Computed values

| crystal | space group | functional | result |
|---|---|---|---|
| strontium ferrate(IV) (SrFeO₃) | R-3m | r2SCAN meta-GGA | unit cell volume (hexagonal axes) 691.8 Å³; number of formula units Z 12; volume per atom 11.53 Å³ |
| Cr5 Mn1 N3 | Cm | DFT (PBEsol) | volume of the unit cell (18 atoms) 167.8 Å³ |
| Mo | Im-3m | DFT (PBEsol) | unit cell volume (2 atoms) 30.73 Å³ |
| B3O3F3 | R-3c | r²SCAN+rVV10 | unit cell volume (hexagonal axes, 54 atoms) 665.8 Å³ |
| As1 Ir1 Sb1 | P2₁/c | r2SCAN meta-GGA | conventional cell volume (12 atoms) 238.9 Å³; volume per atom 19.91 Å³ |
| platinum diselenide (PtSe₂) | Fd-3m | DFT (PBEsol) | cell volume 1131 Å³; number of formula units Z 16 |
| At4 Cd1 Zn1 | P222₁ | r2SCAN meta-GGA | unit cell volume 531.8 Å³; number of formula units Z 2 |
| Al1 O6 Sc1 W1 | P-31c | PET-OMat-S (machine-learned potential) | volume of the conventional unit cell (Z = 2) 194.6 Å³; volume per atom 10.81 Å³ |
| As6 Mg4 Sb1 V1 | Cm | r2SCAN meta-GGA | unit-cell volume (Z = 2) 630.9 Å³; volume per atom 26.29 Å³ |
| tantalum pentoxide (Ta₂O₅) | I4/mmm | MACE-MPA-0+D3(BJ) (machine-learned potential) | cell volume V (14 atoms) 263.4 Å³; volume per atom 18.81 Å³ |
| Cs1 Gd1 S4 | P4/nbm | r2SCAN meta-GGA | unit cell volume 313.6 Å³; number of atoms in the cell 12; volume per atom 26.13 Å³ |
| O5 Sc2 Sr2 | P4/mmm | DFT (PBEsol) | cell volume V (Z = 1) 127.6 Å³ |
| Ca4 N2 S1 | Cmcm | r²SCAN+rVV10 | volume of the conventional unit cell (Z = 4) 523.3 Å³ |
| La5Si3 | I4/mcm | r²SCAN+D3(BJ) | cell volume (Z = 4) 879.4 Å³ |
| Au2 Ca2 Cu3 | C2/m | DFT (PBEsol) | conventional cell volume (14 atoms) 258.7 Å³ |
| hcp Ho | P63/mmc | vdW-DF-cx | conventional cell volume 59.32 Å³; number of atoms in the cell 2 |